Computed values

| formula | symmetry | case | method | result |
|---|---|---|---|---|
| PbAs$_2$O$_6$ | P-31m | - | PET-OMat-S (machine-learned potential) | mean lattice thermal conductivity at 300 K 6.234 W/(m K); lattice thermal conductivity across the c axis at 300 K 8.051 W/(m K); lattice thermal conductivity along the c axis at 300 K 2.600 W/(m K); mean lattice thermal conductivity at 300 K with a single isotope of each element 6.246 W/(m K) |
| Al$_3$As$_2$Sb | Imm2 | +4.5% isotropic strain within the (010) plane | PET-OMat-S (machine-learned potential) | mean lattice thermal conductivity at 300 K 25.61 W/(m K); mean lattice thermal conductivity at 300 K with a single isotope of each element 26.00 W/(m K) |